Computed values

## CaPdP2O7 (Imma)
r²SCAN results
isochoric heat capacity (50 K): 29 J/(mol K)
isochoric heat capacity (100 K): 75 J/(mol K)
isochoric heat capacity (200 K): 140 J/(mol K)
isochoric heat capacity (298 K): 180 J/(mol K)
isochoric heat capacity (600 K): 238 J/(mol K)
isochoric heat capacity (1000 K): 260 J/(mol K)

## monoclinic Rb5LiNiSi2O8 (C2/c)
r2SCAN+U results
isochoric heat capacity (50 K): 110 J/(mol K)
isochoric heat capacity (100 K): 187 J/(mol K)
isochoric heat capacity (200 K): 274 J/(mol K)
isochoric heat capacity (298 K): 325 J/(mol K)
isochoric heat capacity (600 K): 389 J/(mol K)
isochoric heat capacity (1000 K): 410 J/(mol K)

## monoclinic Cu2BS3 (Cc)
r²SCAN results
isochoric heat capacity (50 K): 25.2 J/(mol K)
isochoric heat capacity (100 K): 59.4 J/(mol K)
isochoric heat capacity (200 K): 103.8 J/(mol K)
isochoric heat capacity (298 K): 123.6 J/(mol K)
isochoric heat capacity (600 K): 142.2 J/(mol K)
isochoric heat capacity (1000 K): 147.0 J/(mol K)

## monoclinic PdH2S4O14 (P21/c)
r2SCAN+rVV10 results
isochoric heat capacity (50 K): 67 J/(mol K)
isochoric heat capacity (100 K): 139 J/(mol K)
isochoric heat capacity (200 K): 239 J/(mol K)
isochoric heat capacity (298 K): 309 J/(mol K)
isochoric heat capacity (600 K): 422 J/(mol K)
isochoric heat capacity (1000 K): 475 J/(mol K)

## orthorhombic Mg2ZnBi2 (Ibam)
r2SCAN+rVV10 results
isochoric heat capacity (50 K): 59.5 J/(mol K)
isochoric heat capacity (100 K): 96.5 J/(mol K)
isochoric heat capacity (200 K): 116.0 J/(mol K)
isochoric heat capacity (298 K): 120.5 J/(mol K)
isochoric heat capacity (600 K): 123.5 J/(mol K)
isochoric heat capacity (1000 K): 124.5 J/(mol K)

## monoclinic tin(II) tungstate (SnWO4) (P21/c)
r²SCAN results
isochoric heat capacity (50 K): 28.8 J/(mol K)
isochoric heat capacity (100 K): 58.2 J/(mol K)
isochoric heat capacity (200 K): 95.4 J/(mol K)
isochoric heat capacity (298 K): 115.2 J/(mol K)
isochoric heat capacity (600 K): 138.6 J/(mol K)
isochoric heat capacity (1000 K): 145.2 J/(mol K)

## Ca3SbBO3 (P63/mmc)
r²SCAN results
isochoric heat capacity (50 K): 33.6 J/(mol K)
isochoric heat capacity (100 K): 85.6 J/(mol K)
isochoric heat capacity (200 K): 132.8 J/(mol K)
isochoric heat capacity (298 K): 153.6 J/(mol K)
isochoric heat capacity (600 K): 180.8 J/(mol K)
isochoric heat capacity (1000 K): 191.2 J/(mol K)

## monoclinic Zn2Te3O8 (C2/c)
r²SCAN results
isochoric heat capacity (50 K): 57 J/(mol K)
isochoric heat capacity (100 K): 125 J/(mol K)
isochoric heat capacity (200 K): 209 J/(mol K)
isochoric heat capacity (298 K): 255 J/(mol K)
isochoric heat capacity (600 K): 302 J/(mol K)
isochoric heat capacity (1000 K): 316 J/(mol K)

## cubic Ba2YAuO6 (Fm-3m)
r²SCAN results
isochoric heat capacity (50 K): 49 J/(mol K)
isochoric heat capacity (100 K): 110 J/(mol K)
isochoric heat capacity (200 K): 174 J/(mol K)
isochoric heat capacity (298 K): 205 J/(mol K)
isochoric heat capacity (600 K): 236 J/(mol K)
isochoric heat capacity (1000 K): 244 J/(mol K)

## triclinic Ca2Cr3O8 (P-1)
r2SCAN+U results
isochoric heat capacity (50 K): 20 J/(mol K)
isochoric heat capacity (100 K): 77 J/(mol K)
isochoric heat capacity (200 K): 182 J/(mol K)
isochoric heat capacity (298 K): 240 J/(mol K)
isochoric heat capacity (600 K): 299 J/(mol K)
isochoric heat capacity (1000 K): 315 J/(mol K)

## rhombohedral iron(II) orthosilicate (Fe2SiO4) (R-3)
r2SCAN+U results
isochoric heat capacity (50 K): 11.9 J/(mol K)
isochoric heat capacity (100 K): 45.5 J/(mol K)
isochoric heat capacity (200 K): 97.3 J/(mol K)
isochoric heat capacity (298 K): 125.3 J/(mol K)
isochoric heat capacity (600 K): 158.2 J/(mol K)
isochoric heat capacity (1000 K): 168.0 J/(mol K)
experiment: Fe2SiO4 (Pnma): heat capacity = 132.9 J/(mol K) (298 K)

## orthorhombic BiSbS3 (Pnma)
r2SCAN+rVV10 results
isochoric heat capacity (50 K): 43.5 J/(mol K)
isochoric heat capacity (100 K): 80.0 J/(mol K)
isochoric heat capacity (200 K): 109.0 J/(mol K)
isochoric heat capacity (298 K): 117.0 J/(mol K)
isochoric heat capacity (600 K): 122.5 J/(mol K)
isochoric heat capacity (1000 K): 124.0 J/(mol K)

## monoclinic CsAlBP2O8(OH) (P21/c)
r²SCAN results
isochoric heat capacity (50 K): 36 J/(mol K)
isochoric heat capacity (100 K): 82 J/(mol K)
isochoric heat capacity (200 K): 164 J/(mol K)
isochoric heat capacity (298 K): 219 J/(mol K)
isochoric heat capacity (600 K): 308 J/(mol K)
isochoric heat capacity (1000 K): 342 J/(mol K)

## tetragonal pentatantalum trisilicide (Ta5Si3)
r²SCAN results
isochoric heat capacity (50 K): 42.4 J/(mol K)
isochoric heat capacity (100 K): 100.8 J/(mol K)
isochoric heat capacity (200 K): 155.2 J/(mol K)
isochoric heat capacity (298 K): 176.0 J/(mol K)
isochoric heat capacity (600 K): 192.8 J/(mol K)
isochoric heat capacity (1000 K): 196.8 J/(mol K)
experiment: heat capacity = 181.34 J/(mol K) (298.15 K)

## triclinic La2CrO2Se2 (P-1)
r²SCAN results
isochoric heat capacity (50 K): 51.8 J/(mol K)
isochoric heat capacity (100 K): 100.1 J/(mol K)
isochoric heat capacity (200 K): 141.4 J/(mol K)
isochoric heat capacity (298 K): 156.8 J/(mol K)
isochoric heat capacity (600 K): 169.4 J/(mol K)
isochoric heat capacity (1000 K): 172.9 J/(mol K)

## ZnNiSnO4 (Imma)
r2SCAN+U results
isochoric heat capacity (50 K): 16.8 J/(mol K)
isochoric heat capacity (100 K): 51.1 J/(mol K)
isochoric heat capacity (200 K): 105.7 J/(mol K)
isochoric heat capacity (298 K): 134.4 J/(mol K)
isochoric heat capacity (600 K): 162.4 J/(mol K)
isochoric heat capacity (1000 K): 170.1 J/(mol K)

## Ca3Al2Ge3O12 garnet
r²SCAN results
isochoric heat capacity (50 K): 26 J/(mol K)
isochoric heat capacity (100 K): 114 J/(mol K)
isochoric heat capacity (200 K): 268 J/(mol K)
isochoric heat capacity (298 K): 358 J/(mol K)
isochoric heat capacity (600 K): 454 J/(mol K)
isochoric heat capacity (1000 K): 482 J/(mol K)

## monoclinic ErS2 (P21/c)
r²SCAN results
isochoric heat capacity (50 K): 18.6 J/(mol K)
isochoric heat capacity (100 K): 41.1 J/(mol K)
isochoric heat capacity (200 K): 62.1 J/(mol K)
isochoric heat capacity (298 K): 68.4 J/(mol K)
isochoric heat capacity (600 K): 73.2 J/(mol K)
isochoric heat capacity (1000 K): 74.1 J/(mol K)

## sillenite Bi12TiO20
r²SCAN results
isochoric heat capacity (50 K): 218 J/(mol K)
isochoric heat capacity (100 K): 393 J/(mol K)
isochoric heat capacity (200 K): 594 J/(mol K)
isochoric heat capacity (298 K): 690 J/(mol K)
isochoric heat capacity (600 K): 782 J/(mol K)
isochoric heat capacity (1000 K): 808 J/(mol K)

## monoclinic TlPb2Cl5 (P21/c)
r2SCAN+rVV10 results
isochoric heat capacity (50 K): 105.6 J/(mol K)
isochoric heat capacity (100 K): 160.8 J/(mol K)
isochoric heat capacity (200 K): 188.0 J/(mol K)
isochoric heat capacity (298 K): 194.4 J/(mol K)
isochoric heat capacity (600 K): 198.4 J/(mol K)
isochoric heat capacity (1000 K): 199.2 J/(mol K)

## tetragonal ordered PtSe0.5S0.5 (P-4m2)
r²SCAN results
isochoric heat capacity (50 K): 13.6 J/(mol K)
isochoric heat capacity (100 K): 27.0 J/(mol K)
isochoric heat capacity (200 K): 40.4 J/(mol K)
isochoric heat capacity (298 K): 45.0 J/(mol K)
isochoric heat capacity (600 K): 48.6 J/(mol K)
isochoric heat capacity (1000 K): 49.4 J/(mol K)

## AuInS2 (P63/mmc)
r²SCAN results
isochoric heat capacity (50 K): 35.2 J/(mol K)
isochoric heat capacity (100 K): 59.2 J/(mol K)
isochoric heat capacity (200 K): 83.2 J/(mol K)
isochoric heat capacity (298 K): 91.2 J/(mol K)
isochoric heat capacity (600 K): 97.6 J/(mol K)
isochoric heat capacity (1000 K): 98.8 J/(mol K)

## rhombohedral Ge2O3 (R-3)
r2SCAN+rVV10 results
isochoric heat capacity (50 K): 11.5 J/(mol K)
isochoric heat capacity (100 K): 33.5 J/(mol K)
isochoric heat capacity (200 K): 70.5 J/(mol K)
isochoric heat capacity (298 K): 92.0 J/(mol K)
isochoric heat capacity (600 K): 114.5 J/(mol K)
isochoric heat capacity (1000 K): 121.0 J/(mol K)

## monoclinic Tl2PbZrS4 (C2/c)
r2SCAN+rVV10 results
isochoric heat capacity (50 K): 87.2 J/(mol K)
isochoric heat capacity (100 K): 140.0 J/(mol K)
isochoric heat capacity (200 K): 179.2 J/(mol K)
isochoric heat capacity (298 K): 189.6 J/(mol K)
isochoric heat capacity (600 K): 196.8 J/(mol K)
isochoric heat capacity (1000 K): 198.4 J/(mol K)

## rhombohedral YNi2SbO6 (R3)
r2SCAN+U results
isochoric heat capacity (50 K): 22 J/(mol K)
isochoric heat capacity (100 K): 72 J/(mol K)
isochoric heat capacity (200 K): 151 J/(mol K)
isochoric heat capacity (298 K): 192 J/(mol K)
isochoric heat capacity (600 K): 232 J/(mol K)
isochoric heat capacity (1000 K): 243 J/(mol K)

## monoclinic Mg2Cd2TeSe3 (C2)
r2SCAN+rVV10 results
isochoric heat capacity (50 K): 76.8 J/(mol K)
isochoric heat capacity (100 K): 134.4 J/(mol K)
isochoric heat capacity (200 K): 176.8 J/(mol K)
isochoric heat capacity (298 K): 188.8 J/(mol K)
isochoric heat capacity (600 K): 196.8 J/(mol K)
isochoric heat capacity (1000 K): 198.4 J/(mol K)

## calcium-intercalated graphite (CaC6)
r²SCAN results
isochoric heat capacity (50 K): 11.2 J/(mol K)
isochoric heat capacity (100 K): 26.6 J/(mol K)
isochoric heat capacity (200 K): 58.1 J/(mol K)
isochoric heat capacity (298 K): 82.6 J/(mol K)
isochoric heat capacity (600 K): 130.2 J/(mol K)
isochoric heat capacity (1000 K): 154.7 J/(mol K)

## rhombohedral Y3In3HfSe8 (R-3m)
r2SCAN+rVV10 results
isochoric heat capacity (50 K): 172 J/(mol K)
isochoric heat capacity (100 K): 290 J/(mol K)
isochoric heat capacity (200 K): 350 J/(mol K)
isochoric heat capacity (298 K): 363 J/(mol K)
isochoric heat capacity (600 K): 370 J/(mol K)
isochoric heat capacity (1000 K): 374 J/(mol K)

## Sr2CaTeO6 (R-3)
r²SCAN results
isochoric heat capacity (50 K): 44 J/(mol K)
isochoric heat capacity (100 K): 96 J/(mol K)
isochoric heat capacity (200 K): 163 J/(mol K)
isochoric heat capacity (298 K): 197 J/(mol K)
isochoric heat capacity (600 K): 233 J/(mol K)
isochoric heat capacity (1000 K): 243 J/(mol K)

## CsI3 (Pnma)
r2SCAN+rVV10 results
isochoric heat capacity (50 K): 74.4 J/(mol K)
isochoric heat capacity (100 K): 91.6 J/(mol K)
isochoric heat capacity (200 K): 97.6 J/(mol K)
isochoric heat capacity (298 K): 98.8 J/(mol K)
isochoric heat capacity (600 K): 99.6 J/(mol K)
isochoric heat capacity (1000 K): 99.6 J/(mol K)

## orthorhombic Sr5Si2P6 (Pbam)
r2SCAN+rVV10 results
isochoric heat capacity (50 K): 77 J/(mol K)
isochoric heat capacity (100 K): 177 J/(mol K)
isochoric heat capacity (200 K): 266 J/(mol K)
isochoric heat capacity (298 K): 295 J/(mol K)
isochoric heat capacity (600 K): 316 J/(mol K)
isochoric heat capacity (1000 K): 321 J/(mol K)

## tetragonal CuAlGeSe4 (I-4)
r²SCAN results
isochoric heat capacity (50 K): 56.7 J/(mol K)
isochoric heat capacity (100 K): 108.5 J/(mol K)
isochoric heat capacity (200 K): 149.8 J/(mol K)
isochoric heat capacity (298 K): 162.4 J/(mol K)
isochoric heat capacity (600 K): 171.5 J/(mol K)
isochoric heat capacity (1000 K): 173.6 J/(mol K)